Task: estimate the DFT-LDA result for SiP4Se7 [P-3m1].
Answer: cell volume V (12 atoms) 233.9 Å³

Task: estimate the r2SCAN meta-GGA result for Sc4BN5 [P2_1].
Answer: cell volume V (20 atoms) 214.2 Å³